First-principles data

MgMn7O12 (Pa-3) by r2SCAN+U => net moment per formula unit 27.0 μB
Na2Li3Si2H13 (P-1) by DFT (r2SCAN) => net moment per formula unit 0.00 μB
Cs2Fe2IBr5 (Cm) by hybrid DFT (HSE06) (remark: another spin order may be lower) => net moment per formula unit 8.0 μB